A dilute S solute in cubic ZrC was studied in r2SCAN meta-GGA (remark: it replaces C; with a chemical potential of -1.29 eV for the replaced atom), where its enthalpy of solution from the pure element equals -2.77 eV.